crystal, symmetry, method, unit cell volume (Z = 4) [Å³]
CrRuP, Pnma, SevenNet-l3i5 (machine-learned potential), 157.4